Computed values

According to r2SCAN, Zr$_{4}$Pd$_{2}$N in No. 227 has a superconducting gap parameter Δ of 0.18 meV, a relative width of the superconducting gap distribution of 24 %, a λ$_{L}$ of 120 nm, a coherence length of 160 nm, an electronic specific heat coefficient γ including electron-phonon enhancement of 16 mJ/(K² mol of formula units) and a DOS at E$_{F}$ summed over both spin channels of 0.63 per eV per atom.